First-principles data

half-Heusler LiMgP [F-43m, No. 216] | DFT (r2SCAN) | density 1.93 g/cm³ | cohesive energy 3.13 eV/atom
rhombohedral LaFe6Co6B6 [R-3m, No. 166] | DFT (r2SCAN) | density 7.50 g/cm³ | energy above competing phases 135 meV/atom | cohesive energy 5.36 eV/atom | states at Fermi level 0.64 per eV per atom
orthorhombic POCl3 [Cmc21, No. 36] | rev-vdW-DF2 | density 1.91 g/cm³ | energy above competing phases 22 meV/atom
triclinic Co5H [P-1, No. 2] | DFT (r2SCAN) | density 8.90 g/cm³ | cohesive energy 4.28 eV/atom | states at Fermi level 0.65 per eV per atom
DyNi4B [P6/mmm] | DFT (r2SCAN) | density 9.36 g/cm³ | energy above competing phases -23 meV/atom | states at Fermi level 0.37 per eV per atom
rhombohedral Pt2Sn3Bi3 [R-3, No. 148] | DFT (r2SCAN) | density 10.18 g/cm³ | energy above competing phases 65 meV/atom | cohesive energy 3.75 eV/atom | states at Fermi level 0.48 per eV per atom
CsPbF3 [Ima2] | DFT-PBEsol | density 6.02 g/cm³ [lab value: CsPbF3 (Pm-3m): density 6 g/cm³]
Rb2ZrSnTe4 [C2/c] | r2SCAN+rVV10 | density 4.91 g/cm³ | energy above competing phases 21 meV/atom | cohesive energy 3.61 eV/atom
Sr2MnPtO6 [Fm-3m] | DFT (r2SCAN) | density 7.35 g/cm³ | energy above competing phases 102 meV/atom | cohesive energy 5.03 eV/atom | states at Fermi level 0.29 per eV per atom
trigonal ScNb3S5 [P3m1, No. 156] | DFT (r2SCAN) | density 5.01 g/cm³ | energy above competing phases 238 meV/atom | cohesive energy 5.52 eV/atom | states at Fermi level 0.32 per eV per atom
monoclinic Na3GdF6 [P21/c, No. 14] | r2SCAN+rVV10 | density 4.02 g/cm³ | cohesive energy 4.80 eV/atom
triclinic CsInSn2Te6 [P1, No. 1] | DFT (r2SCAN) | density 5.03 g/cm³ | energy above competing phases -19 meV/atom | cohesive energy 2.82 eV/atom